Computed values

| crystal | space group | system | experiment | method | remark | result |
|---|---|---|---|---|---|---|
| Y2RuAl3 | R-3m | - | - | r2SCAN meta-GGA | - | energy above the convex hull 59 meV atom⁻¹; cohesive energy 4.83 eV/atom; DOS at the Fermi level 0.64 per eV per atom; band-structure Sommerfeld coefficient γ_band 9.00 mJ/(mol K²); density 5.21 g/cc |
| amorphous C42H39Si19 at 1.984 g/cm³ | - | - | - | r²SCAN+rVV10 | a learned potential made the glass | phonon entropy at 300 K 0.864 k_B per atom; zero-point energy 191 meV atom⁻¹ |
| Ag3P11 | Cm | - | - | r2SCAN meta-GGA | - | vibrational contribution to the entropy at 50 K 46 J/(mol K); vibrational contribution to the entropy at 100 K 126 J/(mol K); vibrational contribution to the entropy at 200 K 269 J/(mol K); vibrational contribution to the entropy at 298 K 381 J/(mol K); vibrational contribution to the entropy at 600 K 605 J/(mol K); vibrational contribution to the entropy at 1000 K 778 J/(mol K) |
| Co | P6/mmm | (0001) surface, 10.4 Å film | - | PBEsol+DMFT | - | Sommerfeld coefficient γ 17.00 mJ/(mol K²) |
| orthorhombic AgCuO2 | No. 47 | - | - | PBEsol+DMFT | - | Sommerfeld coefficient γ 11.552 mJ/(mol K²) |
| monoclinic PbAs2O4 | No. 14 | - | - | r2SCAN meta-GGA | - | vibrational contribution to the entropy at 50 K 28.7 J/(mol K); vibrational contribution to the entropy at 100 K 68.6 J/(mol K); vibrational contribution to the entropy at 200 K 134.4 J/(mol K); vibrational contribution to the entropy at 298 K 185.5 J/(mol K); vibrational contribution to the entropy at 600 K 291.9 J/(mol K); vibrational contribution to the entropy at 1000 K 377.3 J/(mol K) |
| Hf2ZrNi4P4 | I-42m | - | - | PBEsol+DMFT | - | Sommerfeld coefficient γ 6.51 mJ/(mol K²) |
| orthorhombic LiLu2Se3 | No. 71 | - | - | r2SCAN meta-GGA | - | energy above the convex hull 8 meV atom⁻¹; cohesive energy 4.84 eV/atom; DOS at the Fermi level 0.26 per eV per atom; band-structure Sommerfeld coefficient γ_band 3.72 mJ/(mol K²); density 7.53 g/cc |
| trigonal BaZrWO6 | No. 163 | - | - | r2SCAN meta-GGA | - | constant-volume heat capacity at 50 K 43.2 J/(mol K); constant-volume heat capacity at 100 K 82.8 J/(mol K); constant-volume heat capacity at 200 K 138.6 J/(mol K); constant-volume heat capacity at 298 K 171.9 J/(mol K); constant-volume heat capacity at 600 K 207.9 J/(mol K); constant-volume heat capacity at 1000 K 217.8 J/(mol K) |
| La5P4S | Immm | - | - | r²SCAN+rVV10 | - | energy above the convex hull 4 meV atom⁻¹; cohesive energy 5.83 eV/atom; DOS at the Fermi level 0.21 per eV per atom; band-structure Sommerfeld coefficient γ_band 5.1 mJ/(mol K²); density 5.20 g/cc |
| trigonal MgBeTe2 | No. 143 | - | - | PET-MAD, harmonic, at constant volume, on a structure that the potential relaxed and DFT didn't | - | harmonic heat capacity at 298 K by a learned potential 88.8 J/(mol K) |
| monoclinic CaYAgSe3 | No. 11 | - | - | r²SCAN+rVV10 | - | constant-volume heat capacity at 50 K 58.2 J/(mol K); constant-volume heat capacity at 100 K 110.4 J/(mol K); constant-volume heat capacity at 200 K 138.0 J/(mol K); constant-volume heat capacity at 298 K 144.0 J/(mol K); constant-volume heat capacity at 600 K 148.2 J/(mol K); constant-volume heat capacity at 1000 K 149.4 J/(mol K) |
| γ-NaAlO2 | - | - | NaAlO2 (Pna21): standard entropy 70.7 J/(mol K) (298 K) | r2SCAN meta-GGA | - | vibrational contribution to the entropy at 50 K 4.0 J/(mol K); vibrational contribution to the entropy at 100 K 16.8 J/(mol K); vibrational contribution to the entropy at 200 K 46.0 J/(mol K); vibrational contribution to the entropy at 298 K 71.6 J/(mol K); vibrational contribution to the entropy at 600 K 128.8 J/(mol K); vibrational contribution to the entropy at 1000 K 176.8 J/(mol K) |
| tetragonal Ta2WRu5B2 | No. 127 | - | - | r2SCAN meta-GGA | - | energy above the convex hull 0.0 meV atom⁻¹; cohesive energy 7.23 eV/atom; DOS at the Fermi level 0.23 per eV per atom; band-structure Sommerfeld coefficient γ_band 5.4 mJ/(mol K²); density 13.63 g/cc; heat of formation with spin-orbit effects included -0.452 eV/atom |
| hexagonal V2MoS6 | No. 187 | - | - | PBEsol+DMFT | - | Sommerfeld coefficient γ 24.093 mJ/(mol K²) |
| La3BiThO4Te | P4mm | - | - | r²SCAN, harmonic, at constant volume | - | r2SCAN harmonic phonon heat capacity at 298 K 223 J/(mol K) |
| monoclinic Zr2Au | No. 12 | element: Au | - | r²SCAN, harmonic | - | first phonon band gap edge ratio from r2SCAN (upper/lower, 1 when there is no gap) 1; zero-point energy (r2SCAN) 23.8 meV atom⁻¹; S_vib(298 K, r2SCAN) 121.5 J/(mol K); r2SCAN Au-projected mean phonon frequency ⟨ω⟩ 71 1/cm; r²SCAN average force constant of gold 68 N/m; r2SCAN rms vibrational amplitude of Au per Cartesian direction at 0 K 0.03689 angstrom |
| KGaPH | P3m1 | - | - | r2SCAN meta-GGA | - | constant-volume heat capacity at 50 K 23.6 J/(mol K); constant-volume heat capacity at 100 K 46.0 J/(mol K); constant-volume heat capacity at 200 K 65.6 J/(mol K); constant-volume heat capacity at 298 K 75.2 J/(mol K); constant-volume heat capacity at 600 K 88.8 J/(mol K); constant-volume heat capacity at 1000 K 94.8 J/(mol K) |
| tetragonal Ba5Sb2O2 | No. 123 | - | - | r²SCAN+rVV10 | - | vibrational contribution to the entropy at 50 K 81.9 J/(mol K); vibrational contribution to the entropy at 100 K 184.5 J/(mol K); vibrational contribution to the entropy at 200 K 317.7 J/(mol K); vibrational contribution to the entropy at 298 K 402.3 J/(mol K); vibrational contribution to the entropy at 600 K 556.2 J/(mol K); vibrational contribution to the entropy at 1000 K 670.5 J/(mol K) |
| orthorhombic Y4MgSn4 | No. 62 | - | - | r2SCAN meta-GGA | - | energy above the convex hull 0.0 meV atom⁻¹; cohesive energy 4.27 eV/atom; DOS at the Fermi level 0.50 per eV per atom; band-structure Sommerfeld coefficient γ_band 10.71 mJ/(mol K²); density 5.87 g/cc; heat of formation with spin-orbit effects included -0.799 eV/atom |
| orthorhombic PtCo3 | No. 69 | - | - | PBEsol+DMFT | - | Sommerfeld coefficient γ 52.52 mJ/(mol K²) |
| monoclinic RhPt2Ga8 | No. 12 | - | - | r2SCAN meta-GGA | - | energy above the convex hull 87 meV atom⁻¹; cohesive energy 4.02 eV/atom; DOS at the Fermi level 0.31 per eV per atom; band-structure Sommerfeld coefficient γ_band 7.9 mJ/(mol K²); density 9.70 g/cc; heat of formation with spin-orbit effects included -0.415 eV/atom |
| orthorhombic Ni5Pt6Ge | No. 71 | - | - | r2SCAN meta-GGA | - | energy above the convex hull 24 meV atom⁻¹; cohesive energy 5.28 eV/atom; DOS at the Fermi level 0.92 per eV per atom; band-structure Sommerfeld coefficient γ_band 25.9 mJ/(mol K²); density 15.89 g/cc; heat of formation with spin-orbit effects included -0.161 eV/atom |
| trigonal ZrNbCAs | No. 164 | - | - | r2SCAN meta-GGA | - | energy above the convex hull 17 meV atom⁻¹; cohesive energy 6.62 eV/atom; DOS at the Fermi level 0.18 per eV per atom; band-structure Sommerfeld coefficient γ_band 1.68 mJ/(mol K²); density 7.34 g/cc |
| orthorhombic YRh6Ga5 | No. 65 | - | - | r2SCAN meta-GGA | - | energy above the convex hull 26 meV atom⁻¹; cohesive energy 5.01 eV/atom; DOS at the Fermi level 0.34 per eV per atom; band-structure Sommerfeld coefficient γ_band 9.5 mJ/(mol K²); density 10.07 g/cc |
| PdGaO2 | R-3m | - | - | PBEsol+DMFT | - | Sommerfeld coefficient γ 1.544 mJ/(mol K²) |
| rhombohedral Mg2Ag4In3 | No. 166 | - | - | r2SCAN meta-GGA | - | energy above the convex hull 8 meV atom⁻¹; cohesive energy 2.59 eV/atom; DOS at the Fermi level 0.22 per eV per atom; band-structure Sommerfeld coefficient γ_band 4.68 mJ/(mol K²); density 7.51 g/cc |
| monoclinic TiAg3Au6 | No. 11 | - | - | r2SCAN meta-GGA | - | energy above the convex hull 38 meV atom⁻¹; cohesive energy 3.54 eV/atom; DOS at the Fermi level 0.34 per eV per atom; band-structure Sommerfeld coefficient γ_band 8.0 mJ/(mol K²); density 14.88 g/cc; heat of formation with spin-orbit effects included -0.168 eV/atom |
| Ta4MnSi | P4/mcc | (101) surface, 3.9 Å film | - | PBEsol+DMFT | - | Sommerfeld coefficient γ 15.276 mJ/(mol K²) |
| orthorhombic Y4AlSi3 | No. 25 | - | - | r2SCAN meta-GGA | - | energy above the convex hull 8 meV atom⁻¹; cohesive energy 5.07 eV/atom; DOS at the Fermi level 0.57 per eV per atom; band-structure Sommerfeld coefficient γ_band 10.80 mJ/(mol K²); density 4.29 g/cc |
| orthorhombic Cs2ScSe3 | No. 63 | - | - | r²SCAN+rVV10 | - | energy above the convex hull 58 meV atom⁻¹; cohesive energy 3.89 eV/atom; DOS at the Fermi level 0.09 per eV per atom; band-structure Sommerfeld coefficient γ_band 1.26 mJ/(mol K²); density 4.29 g/cc |
| Ti4WIn3 | P4/mmm | - | - | r2SCAN meta-GGA | - | energy above the convex hull 44 meV atom⁻¹; cohesive energy 4.43 eV/atom; DOS at the Fermi level 0.62 per eV per atom; band-structure Sommerfeld coefficient γ_band 11.76 mJ/(mol K²); density 8.15 g/cc; heat of formation with spin-orbit effects included -0.194 eV/atom |